Simulation summary

- Ca2PtGe3 in Cm: r²SCAN states at the Fermi level 0.24 per eV per atom